Task: estimate the DFT (r2SCAN) result for Cu3AlS4 in I-42m.
Answer: average volume per atom 17.9 Å^3/atom